Within PET-OMAD-S (machine-learned potential), CaRuSn in P4/nmm is found to have an energy of formation of -0.40 eV/atom. BaCo(SeO3)2 in No. 62 was studied in r2SCAN+U, where its energy of formation equals -1.64 eV/atom. Within DFT-LDA, FeCo5Li2 in No. 139 is found to have an energy of formation of 0.23 eV/atom. Within r2SCAN meta-GGA, 1T-TiSe2 in No. 164 is found to have an energy of formation of -1.30 eV/atom. Zn8Sn3GeO16 in Cm was studied in r2SCAN+D3(BJ), where its energy of formation equals -1.64 eV/atom. Mg3NiO4 in I4/mmm was studied in r2SCAN+U, where its energy of formation equals -2.61 eV/atom. Within r2SCAN meta-GGA, Sm2Ta2O7Cl2 in No. 12 is found to have an energy of formation of -3.29 eV/atom. Within r2SCAN meta-GGA, Ba4Ga10Sb4O17 in No. 1 (no spin) is found to have an energy of formation of -2.02 eV/atom.